Simulation summary

Task: estimate the r2SCAN+rVV10 result for SrCoB (P4/nmm).
Answer: reflectance (450 nm) 27 %, reflectance (550 nm) 36 %, reflectance (633 nm) 38 % and reflectance (650 nm) 38 %

Q: What does DFT (r2SCAN) give for HfNb2Ir (F-43m)?
A: The reflectance (450 nm) is 63 %, the reflectance (550 nm) is 60 %, the reflectance (633 nm) is 59 % and the reflectance (650 nm) is 60 %.

Q: What does DFT (r2SCAN) give for tetragonal MnAuAl (P4/mmm)?
A: The reflectance (450 nm) is 53 %, the reflectance (550 nm) is 60 %, the reflectance (633 nm) is 58 % and the reflectance (650 nm) is 58 %.

Task: estimate the DFT (r2SCAN) result for tetragonal U₅Re₃C₈ (P4/mbm).
Answer: reflectance (450 nm) 46 %, reflectance (550 nm) 47 %, reflectance (633 nm) 50 % and reflectance (650 nm) 51 %